Simulation summary

PET-OMat-S (machine-learned potential) gives AlZnPS (#160) (remark: without LO-TO splitting) a highest phonon wavenumber at q = 0 (without LO–TO splitting) of 440 cm^-1. r²SCAN gives NiV$_3$C (#11) a V–C nearest-neighbor distance of 1.99 Å and a V–Ni nearest-neighbor distance of 2.44 Å. r²SCAN gives the neutral Zn vacancy (site 3 of 4) in Zn$_4$Cd$_3$O$_7$ (#8) (28-atom cell) an average outward breathing displacement of the defect's nearest neighbours of 0.277 Å and a maximum host-atom displacement Δr$_{max}$ of 0.364 Å. r²SCAN predicts that Al$_3$RhHf$_2$ (#166) has a volume per atom of 16.6 A^3/atom. PET-OMAD-S (machine-learned potential) predicts that V$_2$Zr$_4$CN$_5$ (#156) has a G$_{Hill}$ of 124.8 GPa, a VRH Young's modulus of 319.4 GPa, a C$_{11}$ of 436.5 GPa, a C$_{12}$ of 150.2 GPa, a C$_{13}$ of 131.1 GPa and a C$_{33}$ of 479.0 GPa. r²SCAN+rVV10 predicts that SnNS (#14) has a DOS effective mass m*$_{DOS}$ (holes) of 1.0 m_e, an effective density of states in the valence band at room temperature of 2.7e+19 cm⁻³ and an energy separation between the two highest valence bands of 0.09 eV. r²SCAN+rVV10 gives RbGeIBr$_2$ (#11) an E$_{form}$ of -1.08 eV/atom. r²SCAN gives Nb$_3$MgO$_8$ (0 1 0) (#8) a cation-site NH$_3$ adsorption energy of -1.37 eV. HSE gives SnInNaSe$_4$ (#82) a highest zone-centre vibrational wavenumber from HSE06, excluding the LO shift of 245 cm^-1, an absolute Raman efficiency of the dominant line above 50 cm⁻¹ at the HSE06 level of 1156.9 10⁻⁹ per cm and steradian, a HSE06 Raman efficiency summed over all non-longitudinal modes above 50 cm⁻¹ of 2291.4 10⁻⁹ per cm and steradian, an integrated intensity of the strongest Raman mode normalized to the total spectral area, calculated with HSE06 of 50 % and a wavenumber of the most intense Raman band calculated with HSE06 of 155 cm^-1. r²SCAN+U gives CrTiP$_2$O$_8$ (#1) a P–O nearest-neighbor distance of 1.50 Å, a Ti–O nearest-neighbor distance of 1.86 Å and a Cr–O nearest-neighbor distance of 1.94 Å. rev-vdW-DF2 predicts that rock-salt RbF has a C$_{33}$ of 63.6 GPa, a C$_{44}$ of 10.0 GPa and a C$_{66}$ of 10.0 GPa. When RbF (Fm-3m) is measured, the C44 is 9.3 GPa (NaCl type, single crystal, 298 K). r²SCAN with HSE06 band edges gives antisite Li on the Ba sublattice in ReBa$_2$LiN$_4$ (#11) (site 2e at 0.69 0.25 0.42) (remark: further charges may be stable) a number of singly occupied orbitals in the 0 charge state of 1 and a number of singly occupied orbitals in the -1 charge state of 0.00. r²SCAN gives EuS$_2$C$_2$N$_2$ (#15) a net magnetic moment μ of 1.00 μ_B/atom. r²SCAN predicts that PtEuGe (#198) has a Ge quadrupolar coupling constant C$_Q$ (absolute value) of 39.8 MHz and a highest-frequency Ge NQR line of 6.64 MHz. r²SCAN gives CdBaO$_2$ (#62) an electron occupation of the 5p subshell per barium atom of 5.9, a centroid of the occupied Ba 5p PDOS (E$_{VBM}$ = 0) of -11.07 eV, an electron occupation of the 4d subshell per cadmium atom of 9.9, a centroid of the occupied Cd 4d PDOS (E$_{VBM}$ = 0) of -7.01 eV, an electron occupation of the 2p subshell per oxygen atom of 5.4 and a centroid of the occupied O 2p PDOS (E$_{VBM}$ = 0) of -1.61 eV. r²SCAN predicts that RhZr$_4$Si (#124) has an intensity reflection coefficient at 450 nm of 47 %, an intensity reflection coefficient at 550 nm of 57 %, an intensity reflection coefficient at 633 nm of 58 % and an intensity reflection coefficient at 650 nm of 59 %. HSE gives NaGa$_3$Se$_2$O$_8$F$_6$ (#166) a calculated band-gap energy of 5.52 eV. r²SCAN+rVV10 predicts that RhAs4 (C2/c) has an E$_{form}$ of -0.26 eV/atom. r²SCAN predicts that NiCeP (#194) has an unscreened Drude ħω_p of 1.25 eV, a lowest bare plasma energy over all polarisations of 0.77 eV, a ħω of the lowest plasmon of 15.82 eV, a solar absorptance of an opaque sample of 52 %, a daylight transmission at 10 nm thickness of 29 % and a hyperbolic spectral bandwidth Δ(ħω) of 0.00 eV. LDA gives Cu$_3$Sr$_2$S$_2$O$_3$ (#44) a calculated band-gap energy of 0.00 eV. r²SCAN gives ordered La$_3$In$_{0.75}$Ga$_{0.25}$ (#123) an electronic DOS at the Fermi energy of 1.31 per eV per atom. r²SCAN gives Pb2Si11C (Imm2) a calculated band-gap energy of 0.00 eV. HSE gives VCs$_3$F$_6$ (#14) a calculated E$_g$^dir of 3.73 eV. r²SCAN predicts that KN$_3$H$_8$ (#20) (remark: signs depend on the cell's orientation) has a NLO coefficient d14 of 0.10 pm/V.